Calculated properties

| formula | symmetry | system | method | remark | result |
|---|---|---|---|---|---|
| BrI3Ta | Cm, no. 8 | gap: HSE06, wavelength: 589, thickness: 500 | r²SCAN+rVV10 with independent particles and HSE06's gap, where absorption reaches 1 per μm | by direct transitions alone, 0.23 eV above the indirect gap | threshold energy hν for an absorption coefficient of 1 per micron 1.69 eV |
| P2S6Sn2 | R-3, no. 148 | - | r²SCAN+rVV10 with independent particles and r²SCAN+rVV10's gap, where absorption reaches 1 per μm | by direct transitions alone, 0.42 eV above the indirect gap | threshold energy hν for an absorption coefficient of 1 per micron 2.08 eV |
| K2O5Ti2 | C2/m, no. 12 | - | an independent-particle absorption spectrum (r²SCAN, shifted to HSE06's gap) | - | threshold energy hν for an absorption coefficient of 1 per micron 5.10 eV; electronic contribution to the relative permittivity at the independent-particle level 3.34; νd 32.5; polarization-dependent absorption edge shift 0.59 eV; absorption coefficient at 240 nm 1.80 per μm; calculated optical absorption edge minus bandgap 0.05 eV |
| O2Rb2 | Immm, no. 71 | gap: G0W0, wavelength: 589, thickness: 500 | r²SCAN+rVV10 with independent particles and G0W0's gap, where absorption reaches 1 per μm | by direct transitions alone, 0.44 eV above the indirect gap | threshold energy hν for an absorption coefficient of 1 per micron 4.98 eV |